Formula  Space group  Case  Functional  Result
La3AlO  Pm-3m  +3.38% shear strain between [110] and [001]  HSE06  average DOS within approximately ±0.2 eV of the Fermi level 0.395 states/eV per atom; E_strained − E_unstrained 3.474 meV atom⁻¹; σ_shear 1.313 GPa
trigonal MgIr2Sn2  P-3m1, trigonal  ε_biax = +1.5% in the (11-20) plane  optB88-vdW  average DOS within approximately ±0.2 eV of the Fermi level 0.405 states/eV per atom